Calculated properties

formula	symmetry	theory	result
Ca4Au2N	I4/mmm, tetragonal	DFT (r2SCAN)	conventional cell volume 338.0 Å³; number of formula units Z 2; volume per atom 24.14 Å³
W7Ir	C2/m, monoclinic	DFT (PBEsol)	conventional cell volume 248.4 Å³; number of atoms in the cell 16; volume per atom 15.52 Å³